triclinic C15H11AgCl3N5O3 in P-1 / r2SCAN+rVV10 / valence-band effective DOS at 300 K 1.2e+21 cm^-3 / splitting of the top two valence bands 0.30 eV